Simulation summary

C10H10K2O8S2 (P21/c) by r2SCAN+rVV10 → mean electron effective mass 1.80 electron masses
ZnIrScY (F-43m) by r2SCAN → states at the Fermi level 0.53 per eV per atom